Computed values

MgRh2SnO6 (R3), (10-11) surface, ending in half a plane of O over Mg, O and O / r²SCAN / work function: 4.57 eV
HfTiIr (Imma), (211) surface / r²SCAN / work function: 4.07 eV
CsK2Au3As2 (R-3m) / r²SCAN+rVV10 / principal component of the electric field gradient at the cesium site: -6.29 ×10²¹ V/m² / EFG asymmetry parameter η at the Cs site: 0.00 / Cs NQCC (absolute value): 0.522 MHz / highest ν_NQR(Cs): 0.112 MHz / principal component of the electric field gradient at the potassium site: 0.79 ×10²¹ V/m² / EFG asymmetry parameter η at the K site: 0.00
Mg7BeSe8 (P3m1) / mBEEF / CBM effective mass: 0.25 m0
Ba3CaNb2O9 (P-3m1) / r²SCAN / atomic volume: 14.8 Å³/atom
In0.4375Ga0.5625As0.125P0.875/In0.4375Al0.5625P on In0.375Al0.625As(110) / HSE06 + spin-orbit coupling / CBO (second layer − the first layer): 0.388 eV / VBO (first layer − the second layer): 0.335 eV / calculated energy gap of the first layer: 1.27 eV / calculated energy gap of the second layer: 2.00 eV
ScOsO4 (P21/c) / r²SCAN / hull distance: 0.0 meV per atom / cohesion energy: 6.18 eV atom⁻¹ / crystallographic density D_x: 7.25 g/cm³ / spin-orbit-corrected formation energy per atom: -2.263 eV atom⁻¹
HfMnNi6 (P4/mmm) / r²SCAN / interband contribution to ε_2 at 0.5 eV: 34 / interband contribution to ε_2 at 0.75 eV: 33 / interband contribution to ε_2 at 1 eV: 45 / interband contribution to ε_2 at 1.25 eV: 39 / interband contribution to ε_2 at 1.5 eV: 32 / interband contribution to ε_2 at 2 eV: 32
MgTaCu2 (P4/mmm), constrained to the MgTaRu2 lattice / HSE / lowest zone-center optical phonon frequency (negative if imaginary): 140.9 cm⁻¹
K2Np3O8(SeO3)2 (P-1) / r²SCAN+U / hull distance: 0.0 meV per atom / crystallographic density D_x: 5.44 g/cm³
C34H30N4O2 (P-1) / r²SCAN+rVV10 / principal component of the electric field gradient at the oxygen site: 14.3 ×10²¹ V/m² / EFG asymmetry parameter η at the O site: 0.58 / O NQCC (absolute value): 8.84 MHz / highest ν_NQR(O): 2.51 MHz
film of perovskite Ti3AlN(100) on orthorhombic SrSnO3(010) / r²SCAN+rVV10 / smallest cross-interface atomic separation: 2.06 Å / potential step due to the interface dipole: -0.00726 eV
Y2RhIr3Ga4 (P-4m2) / r²SCAN / elastic stiffness C11: 199 GPa / elastic stiffness C12: 110 GPa / elastic stiffness C13: 136 GPa / elastic stiffness C33: 204 GPa / elastic stiffness C44: 24.0 GPa / elastic stiffness C66: 39.2 GPa
Rb2CN2 (C2/m) / HSE / calculated bandgap: 4.23 eV
Ag3Bi3NpS8 (R-3m) / r²SCAN / m_e* (∥ ab): 0.42 m0 / m_e* along c: 3.5 m0
LiHgPO4 (P-42_1m) / r²SCAN+rVV10 / one-dimensional r.m.s. amplitude of vibration of lithium atoms at 0 K: 0.081 Å / one-dimensional r.m.s. amplitude of vibration of mercury atoms at 0 K: 0.035 Å / one-dimensional r.m.s. amplitude of vibration of phosphorus atoms at 0 K: 0.042 Å / one-dimensional r.m.s. amplitude of vibration of oxygen atoms at 0 K: 0.062 Å